ThCr2Si2-type BaRu2As2 (space group I4/mmm)
functional: revPBE
unit cell volume: 223.8 Å³
number of formula units Z: 2
volume per atom: 22.38 Å³

C10H6N2O4 (space group P-1)
functional: rVV10
unit cell volume: 437.7 Å³
number of atoms in the cell: 44

Ga2NP (space group P3m1, trigonal)
functional: MACE-MPA-0 (machine-learned potential)
unit cell volume: 64.39 Å³
number of formula units Z: 1

Co3PtSi4 (space group R3)
functional: PBEsol
unit cell volume (hexagonal axes, Z = 3): 275.3 Å³

ordered Ga0.2Al0.8As0.8Sb0.2 (space group I-4m2, tetragonal)
functional: mBEEF
unit cell volume: 482.4 Å³
number of atoms in the cell: 20
volume per atom: 24.12 Å³

NpSeS (space group Cmcm, orthorhombic)
functional: r2SCAN
unit cell volume: 864.4 Å³
number of atoms in the cell: 36

WNbB2 (space group Pmc21, orthorhombic)
functional: r2SCAN
unit cell volume: 86.72 Å³
number of formula units Z: 2
volume per atom: 10.84 Å³

Mo
functional: PBEsol
unit cell volume (2 atoms): 30.71 Å³
volume per atom: 15.36 Å³

Tl2K4O3 (space group C2/m, monoclinic)
functional: r2SCAN
unit cell volume: 412.9 Å³
number of formula units Z: 2

TaNbCo2Si2 (space group P-4m2)
functional: MACE-MPA-0 (machine-learned potential)
unit cell volume (6 atoms): 91.04 Å³

TaSiGe2 (space group P-4m2, tetragonal)
functional: PET-OMat-S (machine-learned potential)
unit cell volume (4 atoms): 93.40 Å³

Cu3Au-type Cu3Pd
functional: SCAN
unit cell volume (Z = 1): 49.08 Å³

OsK3N3 (space group R-3c, rhombohedral)
functional: r2SCAN+rVV10
unit cell volume (hexagonal axes): 916.9 Å³
number of formula units Z: 6

B33 NiZr (space group Cmcm, orthorhombic)
functional: EAM (force field)
remark: doubtful: it relaxed to a cell whose proportions differ from the given one's by over 8%
unit cell volume: 126.7 Å³
number of atoms in the cell: 8

NbAlO4 (space group P-4m2, tetragonal)
functional: MACE-MPA-0 (machine-learned potential)
unit cell volume (Z = 1): 61.34 Å³

Al9Ag2Cu4 (space group P-1, triclinic)
functional: r2SCAN
unit cell volume (Z = 1): 219.9 Å³
volume per atom: 14.66 Å³

L12 LuAl3 (space group Pm-3m)
functional: optB88-vdW
unit cell volume: 73.47 Å³
number of formula units Z: 1

CuCoRuTi (space group Pmmm, orthorhombic)
functional: PBEsol
unit cell volume (4 atoms): 49.57 Å³

Pd (space group Fm-3m)
functional: PBE
unit cell volume (4 atoms): 61.96 Å³

BaMg2PtAu (space group I4mm)
functional: r2SCAN+SOC
unit cell volume (10 atoms): 237.5 Å³
volume per atom: 23.75 Å³

Al6Zn2Rh (space group P-62m, hexagonal)
functional: r2SCAN
unit cell volume: 137.4 Å³
number of atoms in the cell: 9

Bi2Hg3KRb2 (space group R-3m, rhombohedral)
functional: SOGGA
unit cell volume (hexagonal axes): 812.6 Å³
number of atoms in the cell: 24

ScAsS4 (space group P-1, triclinic)
functional: vdW-DF2
unit cell volume: 299.5 Å³
number of formula units Z: 2

scheelite-type HfGeO4
functional: PBEsol
unit cell volume: 244.8 Å³
number of formula units Z: 4